Computed values

Crystal  Space group  Method  Result
PbSnW2O8  P1  r2SCAN+rVV10  volume of the unit cell (12 atoms) 176.6 Å³
Ta4InC2As  P-6m2  DFT (r2SCAN)  volume of the unit cell (8 atoms) 119.3 Å³
HgCdSe₂  P3m1  DFT (PBE)  volume of the unit cell 121.5 Å³; number of formula units Z 1
Co₁₂Ni₁₀InSi₆  F4̄3m  DFT (PBE)  volume of the unit cell (Z = 4) 1379 Å³